Simulation summary

At the rVV10 level, chromium aluminum carbide MAX phase shows a conventional cell volume of 90.16 Å³ and a number of atoms in the cell of 8. At the HSEsol level, NaAlZrO4 [I-4] shows a conventional cell volume (Z = 2) of 225.2 Å³. According to r2SCAN, CaHgO2 [R-3m] has a conventional cell volume (hexagonal axes) of 207.0 Å³, a number of formula units Z of 3 and a volume per atom of 17.25 Å³. At the PBEsol level, cubic NiSnGe [F-43m, no. 216] shows a conventional cell volume (Z = 4) of 210.7 Å³. At the rigid-ion Morse (force field) level, cubic BaTiO3 [Pm-3m] shows a conventional cell volume of 64.12 Å³ and a number of atoms in the cell of 5. At the PET-OMAD-S (machine-learned potential) level, tetragonal CsCaAs [P4/nmm, no. 129] shows a conventional cell volume (Z = 2) of 214.3 Å³ and a volume per atom of 35.71 Å³. According to PBEsol, monoclinic Ti3PdSi4 [Pm, no. 6] has a conventional cell volume of 116.2 Å³ and a number of atoms in the cell of 8. According to r2SCAN, tetragonal KPt2Be2 [I4/mmm, no. 139] has a conventional cell volume (10 atoms) of 196.9 Å³. According to PBEsol, Nb3Tl [Pm-3n] has a conventional cell volume (Z = 2) of 146.9 Å³ and a volume per atom of 18.36 Å³. According to r2SCAN, V6Mo [R-3] has a conventional cell volume (hexagonal axes) of 285.0 Å³ and a number of atoms in the cell of 21. At the WC level, hexagonal Ni7Si4 [P-6m2, no. 187] shows a conventional cell volume (Z = 1) of 124.2 Å³. At the PET-MAD-S 1.6 (machine-learned potential) level, GaScO3 [R3] shows a conventional cell volume (hexagonal axes) of 331.6 Å³ and a number of formula units Z of 6. According to PBEsol, rhombohedral SrZn3 [R-3m, no. 166] has a conventional cell volume (hexagonal axes, 12 atoms) of 263.3 Å³. According to PET-OMAD-S (machine-learned potential), cubic cesium tetrahydroaluminate (CsAlH4) [F-43m, no. 216] has a conventional cell volume of 473.5 Å³ and a number of atoms in the cell of 24. At the LDA level, cubic rubidium hexafluoronickelate(IV) (Rb2NiF6) [Fm-3m, no. 225] shows a conventional cell volume of 532.7 Å³ and a number of formula units Z of 4. At the HSE06 level, InGaS2Se [Cm] shows a conventional cell volume of 256.0 Å³, a number of formula units Z of 2 and a volume per atom of 25.60 Å³. According to PET-MAD-S 1.6+D3(BJ) (machine-learned potential), LuGe2NbO8 [I-4] has a conventional cell volume of 247.2 Å³ and a number of formula units Z of 2. According to PBEsol, CaF2-type PtGa2 has a conventional cell volume of 207.5 Å³ and a number of formula units Z of 4. According to PET-OMat-S (machine-learned potential), trigonal PtHf4C4Sn [P3m1, no. 156] has a conventional cell volume (10 atoms) of 177.0 Å³. At the r2SCAN+rVV10 level, trigonal zinc tantalate (ZnTa2O6) [P312, no. 149] shows a conventional cell volume of 99.36 Å³ and a number of formula units Z of 1. At the PBEsol level, CsSrP [R-3m] shows a conventional cell volume (hexagonal axes) of 691.0 Å³ and a number of atoms in the cell of 18. At the PBEsol level, tetragonal Ca5Ga [P4/mmm, no. 123] shows a conventional cell volume of 208.1 Å³ and a number of formula units Z of 1. According to PBEsol, orthorhombic Ba2SmInTe5 [Cmc2_1, no. 36] has a conventional cell volume of 1271 Å³ and a number of formula units Z of 4. At the r2SCAN level, tetragonal cadmium hafnate (CdHfO3) [I4/mcm, no. 140] shows a conventional cell volume (20 atoms) of 253.4 Å³. At the vdW-DF-cx level, orthorhombic Ca2LaIr [Pnma, no. 62] shows a conventional cell volume of 460.8 Å³ and a number of formula units Z of 4. According to PET-OMat-S (machine-learned potential), β-gallia [C2/m, no. 12] has a conventional cell volume (20 atoms) of 220.0 Å³. At the HSE06 level, cubic Ti6PtIn [Pm-3, no. 200] shows a conventional cell volume (Z = 1) of 133.7 Å³ and a volume per atom of 16.71 Å³. At the r2SCAN+rVV10 level, hexagonal La2Tc2Cl [P6_3/mmc, no. 194] shows a conventional cell volume of 252.3 Å³ and a number of atoms in the cell of 10. According to r2SCAN, tetragonal HfZr4C4 [I4/m, no. 87] has a conventional cell volume (Z = 2) of 260.5 Å³. According to PBE, face-centered cubic metallic lead has a conventional cell volume of 130.8 Å³ and a number of atoms in the cell of 4. At the SevenNet-0 (machine-learned potential) level, rhombohedral Ti3CrN4 [R-3m, no. 166] shows a conventional cell volume (hexagonal axes) of 230.9 Å³ and a number of atoms in the cell of 24. At the r2SCAN+rVV10 level, KHTeOF4 [P21] shows a conventional cell volume (16 atoms) of 236.8 Å³ and a volume per atom of 14.80 Å³.